Sr<sub>2</sub>PdPt<sub>4</sub>Sn<sub>3</sub> (P-4m2) | r2SCAN | width of hyperbolic range 0.00 eV | mean interband ε2 from 800 to 2500 nm 30
Ca<sub>2</sub>MgIr<sub>2</sub>In<sub>3</sub> (Cm) | r2SCAN | reflectance (450 nm) 47 % | reflectance (550 nm) 51 % | reflectance (633 nm) 54 % | reflectance (650 nm) 55 %
Ni3Bi2Te2 (C2/m), (001) surface, 11.5 Å film | PBEsol | surface energy 0.4 J/m2
Ba<sub>2</sub>Bi<sub>2</sub>O<sub>2</sub>TeS<sub>2</sub> (C2/m) | HSE06 | volume 28 Å³/atom
Ba<sub>2</sub>ZnO<sub>3</sub> (C2/c) | Boltzmann equation in r2SCAN | share of the lattice thermal conductivity that is tunnelling between modes at 300 K by the Boltzmann equation in r2SCAN 21.00 % | ratio of the best direction's lattice thermal conductivity to the worst's at 300 K by the Boltzmann equation in r2SCAN 1.21 | lattice thermal conductivity in its worst direction at 300 K by the Boltzmann equation in r2SCAN 1.80 W/(m K) | mean width of the phonons, as a share of their frequency, at 300 K by the Boltzmann equation in r2SCAN 4.10 % | mean lattice thermal conductivity in r2SCAN at 300 K 1.94 W/(m K)
largely disordered Zn3Ir on amorphous Al2O3 with 4.5 O/nm² between them | r2SCAN (remark: a learned potential made the glass; this method failed its lab check) | effective work function 5.156 eV
Sr<sub>2</sub>Sb<sub>2</sub>O<sub>2</sub>Se<sub>3</sub> (C2/m), Sn at the Sb position, in the growth environment that most promotes this defect | r2SCAN with HSE06 band edges (remark: By its imaginary polar vibration the perfect crystal would distort at 0 K, and these numbers are for the undistorted form) | formation energy with Fermi level at valence band top (charge 0) 0.65 eV | formation energy with Fermi level at valence band top (charge -1) 0.65 eV
TlBa<sub>4</sub>SbO<sub>8</sub> (Cmmm) | r2SCAN | energy above hull 0.0 meV/atom | cohesive energy 4.90 eV/atom | density 6.92 g/cm³ | formation energy with spin-orbit coupling -2.360 eV/atom